ThIn₂F₆ (P6̄2m)
functional: HSE06
theoretical band gap: 3.00 eV

Heusler InAg₂Li (Fm3̄m)
functional: r2SCAN
reflectance dip wavelength: 460 nm
reflectance at the dip minimum: 29 %